DFT results

Formula, Space group, Case, Method, Result
rubidium gadolinium selenide RbGdSe₂, "R3̄m, no. 166", -, r²SCAN+rVV10, hole effective mass mh* in the (001) plane 0.59 m_0; mh* along c 3.7 m_0
tetragonal BaTe₂ (100) on a rhombohedral ZnCO₃ (101̄4) substrate, -, -, r²SCAN+rVV10, separation work 0.511 J/m2; minimum atom–atom distance between film and substrate 2.66 Å; interface dipole (ID) -0.108 eV
Ga₂InP₂As, "P1, no. 1", -, HSE, formation energy from the elements -0.4 eV per atom
ilmenite-type TiZnO₃, -, (101̄4) surface plane, r²SCAN, surface energy 0.9 J/m2